Calculated properties

Formula, Symmetry, Method, Remark, Alloy formation enthalpy from the I4/mmm parent compounds LaCo₂As₂ and LaCo₂Sb₂ [meV/atom]
ordered LaCo₂Sb₁.₅As₀.₅, "Amm2, No. 38", DFT-LDA, doubtful: it includes the strain energy of another functional's geometry, 1.099